compound & symmetry & functional & transverse speed of sound in a polycrystal [km/s] & elastic Debye temperature [K] & expt. \\
\hline
tetragonal Co$_2$Fe$_3$Ni & P4mm & GGA-PBEsol & 2.435 & 369.7 & - \\
tetragonal Co$_3$SiTa$_8$ & P422 & SevenNet-l3i5 (machine-learned potential) & 1.790 & 240.1 & - \\
NiAsSe & Pmn21 & GGA-PBEsol & 2.735 & 356.6 & - \\
orthorhombic CuPtVW & Pmmm & HSE & 2.362 & 329.5 & - \\
rock-salt HgS & - & r²SCAN+D3(BJ) & 1.421 & 174.1 & HgS (cinnabar, P3121): transverse speed of sound = 1.27 km/s; HgS (phase not stated): Debye temperature = 152 K (calorimetric, extrapolated to 0 K) \\
orthorhombic HfPdSb$_3$Ta & I2$_1$2$_1$2$_1$ & PET-MAD-S 1.6 (machine-learned potential) & 2.110 & 254.1 & - \\
monoclinic AgCuGa$_2$O$_4$ & P2/m & r²SCAN & 2.918 & 432.4 & - \\
SrAlGaPo4 & I222 & HISS & 1.454 & 145.9 & - \\
orthorhombic ordered Mg$_{0.75}$Hg$_{0.25}$Te$_{0.25}$Se$_{0.75}$ & Ima2 & PET-OMat-S (machine-learned potential) & 1.783 & 192.9 & - \\
trigonal Ag$_2$AuC$_3$Ni$_9$ & P$\bar{3}$m1 & SevenNet-0 (machine-learned potential) & 1.823 & 274.2 & - \\